* tungsten gold selenide (W2AuSe4) (Fd-3m): PET-OMat-S (machine-learned potential) formation energy from the elements 0.1 eV/atom
* Heusler Ru2MnGa: r2SCAN+D4 spin moment per Mn atom 2.99 μ_B
* SrThP2S8 (P42/mbc): r2SCAN+rVV10 vibrational free energy at 50 K 46 meV per atom, vibrational free energy at 100 K 42 meV per atom, vibrational free energy at 200 K 26 meV per atom, vibrational free energy at 298 K 1 meV per atom, vibrational free energy at 600 K -117 meV per atom, vibrational free energy at 1000 K -330 meV per atom
* rubidium aluminum bismuth hydride (RbAlBiH) (P3m1): HSE calculated smallest direct gap 1.220 eV
* intermetallic Ba2NiRhGa6 (R-3m): r²SCAN (remark: metallic, and in good metals electrons carry most of the heat) K/G 1.97, speed of longitudinal sound waves 4.34 km s⁻¹, shear sound velocity 2.39 km s⁻¹, Debye velocity 2.66 km s⁻¹, θ_Debye 285 K, minimum lattice thermal conductivity 0.66 W/(m·K)
* barium manganese titanium oxide (BaMn3Ti18O38) (P-1): r2SCAN+U electron effective mass for density of states calculations 7.5 m0, conduction band effective density of states Nc at 300 K 5.2e+20 cm^-3, gap to the next-higher conduction band in the same spin channel 0.00 eV, energy separation to the opposite-spin conduction band minimum 0.11 eV, hole effective mass mp* 11 m0, valence band DOS mass 7.2 m0
* magnesium lead selenide (Mg2PbSe4) (I-42m): LDA B0 25 GPa
* tantalum nitride (11-20) [P-62m]/monoclinic zirconia (110) interface: r2SCAN+rVV10 smallest cross-interface atomic separation 1.84 angstrom